{"formula": "Cd3 Se1 Te2", "sg": "No. 9", "case": "hydrogen interstitial", "xc": "r2SCAN+rVV10 with HSE06 band edges", "charge-state transition level (+1/-1) referenced to the VBM [eV]": 1.19, "charge-state transition level (+1/-1) under the CBM [eV]": 0.28}
{"formula": "As1 Cu1 Si1 Zr1", "sg": "No. 129", "case": "(102) surface, top layer CuSi, then Zr", "xc": "r²SCAN", "out-of-plane displacement of outer silicon atoms (positive away from the slab centre) [Å]": -0.11, "out-of-plane displacement of outer copper atoms (positive away from the slab centre) [Å]": -0.23}
{"formula": "BaPtNpO6", "sg": "P312", "xc": "r²SCAN", "valence band edge splitting ΔEv between spin channels [eV]": 0.01, "energy of the other spin channel's band edge above the conduction band minimum [eV]": 0.09}
{"formula": "Ba3In2Sb4", "sg": "C2/m", "xc": "r2SCAN+rVV10", "mean Bader charge on barium atoms [e]": 1.31, "mean Bader charge on indium atoms [e]": 0.38, "mean Bader charge on antimony atoms [e]": -1.17}
{"formula": "WNb", "sg": "P21/m", "xc": "HSE06", "density of states N(E) averaged over approximately EF ± 0.2 eV [states/eV per atom]": 0.586, "average electron speed at the Fermi level [10⁵ m/s]": 6.497}
{"formula": "Ir2 Si2 Sr1", "sg": "No. 139", "case": "-3% [100] uniaxial strain", "xc": "PET-OMAD-S (machine-learned potential)", "volume [Å^3/atom]": 17}
{"formula": "As1 B3 P2", "sg": "No. 156", "case": "(11-20) surface, 9.8 Å slab", "xc": "SCAN", "remark": "doubtful: it includes the strain energy of another functional's geometry", "γ_surf [J/m²]": 1.9}
{"formula": "pyrochlore scandium pyrogermanate", "case": "(331) surface", "xc": "r²SCAN", "γ_surf [J/m²]": 1.7}
{"formula": "ordered ZnGe0.5Si0.5As2", "sg": "No. 121", "case": "negative charge carriers (e⁻)", "xc": "r2SCAN + SOC", "remark": "The undoped crystal's own electrons and holes change the coefficient by 10 μV/K or more up to 10¹⁹ per cm³ at 300 K, up to 10¹⁹ at 600 K and up to 10²⁰ at 900 K, and the second set's often at heavier doping and lower temperature too. Those values hang on the overlap, and on giving electrons and holes the same relaxation time. r2SCAN can close a real gap. HSE06 gives these bands a gap of 0.35 eV", "max. power factor/τ (Seebeck magnitude ≥ 100 μV/K, T = 300 K) [×10¹⁰ W/(m K² s)]": 3.3, "max. power factor/τ (Seebeck magnitude ≥ 100 μV/K, T = 600 K) [×10¹⁰ W/(m K² s)]": 10, "max. power factor/τ (Seebeck magnitude ≥ 100 μV/K, T = 900 K) [×10¹⁰ W/(m K² s)]": 23}
{"formula": "Br2 Cl12 Sr7", "sg": "No. 174", "xc": "HSE06", "calculated electronic band gap [eV]": 6.1}
{"formula": "PtTe(0001) [R-3m] contact on GaAs(110) [F-43m], coincidence cell 3", "xc": "r2SCAN+rVV10 with HSE06 band edges", "remark": "this method failed a lab check: a barrier's change between two metals on one substrate", "barrier height ΦBn [eV]": 0.855, "barrier height ΦBp [eV]": 0.451}
{"formula": "Ca1 Cl6 Cu2 K1", "sg": "No. 2", "xc": "r2SCAN+rVV10", "Cu magnetic moment [μB]": 0.35}